First-principles data

PBEsol gives Sc2BiAlO6 in R3, No. 146 a unit cell volume (hexagonal axes) of 353.3 Å³ and a number of formula units Z of 3. LDA gives CsBiO3 in Pm-3m a unit cell volume of 81.72 Å³, a number of atoms in the cell of 5 and a volume per atom of 16.34 Å³. PET-MAD-S 1.6 (machine-learned potential) gives SrYCuSe3 in Cmcm, No. 63 a unit cell volume of 590.1 Å³, a number of formula units Z of 4 and a volume per atom of 24.59 Å³. SevenNet-0 (machine-learned potential) predicts that ZnAl2O4 spinel in Fd-3m has a unit cell volume (Z = 8) of 546.9 Å³ and a volume per atom of 9.766 Å³. r2SCAN predicts that Ca3AlAs3 in Cmce, No. 64 has a unit cell volume of 1414 Å³, a number of formula units Z of 8 and a volume per atom of 25.25 Å³. MACE-MPA-0 (machine-learned potential) predicts that SrAuAs in P63/mmc, No. 194 has a unit cell volume of 152.5 Å³ and a number of atoms in the cell of 6. r2SCAN+rVV10 gives RbIrH2Cl8 in P-1 a unit cell volume (Z = 1) of 271.6 Å³. rev-vdW-DF2 gives SbAs3Se6 in P21/m, No. 11 a unit cell volume of 505.8 Å³, a number of atoms in the cell of 20 and a volume per atom of 25.29 Å³.